Task: estimate the r2SCAN meta-GGA result for La8CoAu2 [C2/m].
Answer: bare plasma frequency ωpl 1.98 eV, square root of the mean-square Fermi velocity 2.23 ×10⁵ m/s, interconnect figure of merit ρλ 30.4 ×10⁻¹⁶ Ω m², ħω_p,min 1.83 eV, largest principal plasma frequency 2.17 eV and resistivity scaling figure of merit ρλ for the best axis 26.9 ×10⁻¹⁶ Ω m²